## AlFe3Mn in No. 14
r2SCAN results
magnetization M: 2.17 μB/atom

## BeMnS2 in No. 122, at 4.5 GPa
PBEsol+SOC results
magnetization M: 0.00 μB/atom

## Ta2WSiTe6 in Pnma
r2SCAN+rVV10 results
magnetization M: 0.00 μB/atom

## Mn2Co in I4/mmm
r2SCAN results
magnetization M: 0.00 μB/atom

## Hf5ZrN5 in C2/m
r2SCAN results
magnetization M: 0.00 μB/atom

## MoSe3TeW in No. 31
r2SCAN+rVV10 results
magnetization M: 0.00 μB/atom

## NpO6U2 in No. 164
r2SCAN+U results
magnetization M: 0.78 μB/atom

## PaZr2 in No. 187
r2SCAN+rVV10 results
magnetization M: 0.25 μB/atom